Computed values

| formula | symmetry | functional | remark | bulk/shear modulus ratio | P-wave velocity V<sub>P</sub> [km s⁻¹] | sound velocity v<sub>T</sub> (shear mode) [km s⁻¹] | average elastic wave velocity v<sub>m</sub> [km s⁻¹] | Debye temperature θ<sub>D</sub> [K] | κ<sub>L</sub>,min [W/(m·K)] |
|---|---|---|---|---|---|---|---|---|---|
| monoclinic AlLa<sub>2</sub>Pt<sub>2</sub> | C2/c, No. 15 | DFT (r2SCAN) | metallic, and in good metals electrons carry most of the heat | 3.05 | 3.72 | 1.78 | 2.00 | 209 | 0.50 |
| monoclinic LaSb<sub>6</sub>Sc<sub>5</sub> | C2/m, No. 12 | r2SCAN+rVV10 | metallic, and in good metals electrons carry most of the heat | 1.79 | 4.59 | 2.60 | 2.89 | 287 | 0.61 |
| monoclinic Ag<sub>2</sub>Au<sub>2</sub>La | C2/m, No. 12 | DFT (r2SCAN) | metallic, and in good metals electrons carry most of the heat | 4.95 | 3.05 | 1.22 | 1.38 | 147 | 0.39 |
| orthorhombic Ni<sub>5</sub>Pt<sub>7</sub> | Pmm2, No. 25 | DFT (r2SCAN) | metallic, and in good metals electrons carry most of the heat | 2.44 | 4.56 | 2.35 | 2.63 | 327 | 0.90 |